With TM, we obtain for CNTi4 in No. 65 a volume of the conventional unit cell (12 atoms) of 152.0 Å³.
With DFT-PBEsol, we obtain for HfO2Sc in No. 194 a volume of the conventional unit cell of 89.08 Å³ and a number of atoms in the cell of 8.
With DFT (r2SCAN), we obtain for PbTe4Zn3 in No. 160 a volume of the conventional unit cell (hexagonal axes) of 777.1 Å³ and a number of formula units Z of 3.
With DFT (r2SCAN), we obtain for GaInTa4Te4 in No. 55 a volume of the conventional unit cell of 1084 Å³ and a number of formula units Z of 4.
Calculations on LaPd4Sn3Sr2 in No. 115 with DFT (r2SCAN) yield a volume of the conventional unit cell of 249.0 Å³ and a number of formula units Z of 1.
With PET-OMat-S (machine-learned potential), we obtain for CdSe3TeZn3 in No. 160 a volume of the conventional unit cell (hexagonal axes, 24 atoms) of 638.3 Å³.
With DFT (r2SCAN), we obtain for Lu6O11Sr2 in No. 1 a volume of the conventional unit cell (57 atoms) of 779.2 Å³.
With DFT (r2SCAN), we obtain for GeN4Si2 in No. 6 a volume of the conventional unit cell (14 atoms) of 154.6 Å³ and a volume per atom of 11.04 Å³.
Calculations on GeSe6SiSn in No. 5 with PET-MAD-S 1.6+D3(BJ) (machine-learned potential) yield a volume of the conventional unit cell (Z = 4) of 985.6 Å³.
Calculations on FeMgO2 in No. 166 with DFT-PBE yield a volume of the conventional unit cell (hexagonal axes) of 116.9 Å³ and a number of atoms in the cell of 12.
Calculations on Li2IBr in I-42d with DFT (r2SCAN) yield a volume of the conventional unit cell (16 atoms) of 460.4 Å³.
Calculations on AsB4P2Sb in No. 115 with rev-vdW-DF2 yield a volume of the conventional unit cell of 110.7 Å³ and a number of formula units Z of 1.